When W2MoN5 in P63/mmc is calculated with r²SCAN, the cell volume is 207.7 Å³ and the number of atoms in the cell is 16.
We ran GGA-PBE on Mg2Ga in P-62c and found that its cell volume is 365.0 Å³, its number of atoms in the cell is 18 and its volume per atom is 20.28 Å³.
When lead aluminum tantalum oxide (Pb2AlTaO6) in Fm-3m, cubic is calculated with r²SCAN, the cell volume is 483.7 Å³ and the number of formula units Z is 4.
When CaLi4P2 in Cmmm is calculated with r2SCAN+D3(BJ), the cell volume is 242.4 Å³ and the number of atoms in the cell is 14.
When stishovite (O2Si) is calculated with GGA-PBE, the cell volume is 48.11 Å³, the number of atoms in the cell is 6 and the volume per atom is 8.018 Å³.
We ran SevenNet-l3i5+D3(BJ) (machine-learned potential) on BBrH5N in Cmc21, orthorhombic and found that its cell volume (32 atoms) is 335.2 Å³ and its volume per atom is 10.47 Å³.
We ran GGA-PBEsol on Al2NP in R-3m, rhombohedral and found that its cell volume (hexagonal axes, Z = 3) is 141.6 Å³ and its volume per atom is 11.80 Å³.
We ran MS1 on Cd2Hg2Se3Te in P-4m2, tetragonal and found that its cell volume (8 atoms) is 244.8 Å³.